Simulation summary

[r²SCAN+rVV10] Br2 Ga2 Hg3 Te5 (C2, No. 5): density = 6.32 g/cm³, ΔE vs. competing phases = 34 meV per atom, E_coh = 2.36 eV/atom
[r2SCAN] B2 Hf1 Nb1 (R-3m, No. 166), keeping the HfNbC2 lattice: resistivity–mean free path product in the basal plane = 9.101 10⁻¹⁶ Ω m², (ρλ)_c = 9.153 10⁻¹⁶ Ω m²